Calculated properties

When NaEuAlNbO$_6$ (Cm, no. 8) is calculated with DFT (r2SCAN), the crystallographic density D$_x$ is 5.85 g/cm3, the energy relative to competing phases is 53 meV per atom, the cohesive energy is 6.00 eV/atom and the DOS at E$_F$ is 0.08 per eV per atom.
When Ca$_2$Rh$_3$Si$_5$ (Ibam, no. 72) is calculated with DFT (r2SCAN), the crystallographic density D$_x$ is 5.35 g/cm3, the energy relative to competing phases is 8 meV per atom, the cohesive energy is 5.22 eV/atom and the DOS at E$_F$ is 0.31 per eV per atom.